Calculated properties

Crystal; Space group; Functional; Computed optical band gap (G0W0-BSE) [eV]; Energy of the lowest-lying direct excitonic state at the G₀W₀+BSE level [eV]; Computed exciton binding energy included in the optical gap [eV]
Cs2SrCaBr6; I4/m; G0W0 with the Bethe-Salpeter equation (from r2SCAN); 6.47; 6.49; 0.87